When NiAsO3 (space group P-31m) (temperature: 300) is calculated with r²SCAN+U, the relative weight of four-phonon processes in the scattering of heat-conducting phonons at 300 K (r2SCAN+U Boltzmann transport) is 3.0 % and the phonon mean free path at 50% cumulative lattice thermal conductivity at 300 K (BTE, r2SCAN+U) is 88.3 nm. We ran r²SCAN+U on Cu2O4Ra (space group Cmmm, No. 65) and found that its relative weight of four-phonon processes in the scattering of heat-conducting phonons at 300 K (r2SCAN+U Boltzmann transport) is 11.6 %. When Cu4NiO8Rh2Sn (space group P2/m, No. 10) (temperature: 300) is calculated with r²SCAN+U, the relative weight of four-phonon processes in the scattering of heat-conducting phonons at 300 K (r2SCAN+U Boltzmann transport) is 16.1 % and the phonon mean free path at 50% cumulative lattice thermal conductivity at 300 K (BTE, r2SCAN+U) is 144.1 nm.